DFT results

BiNaSe$_2$ (R-3m) by PET-OMAD-S (machine-learned potential) → bulk modulus B$_0$ 36 GPa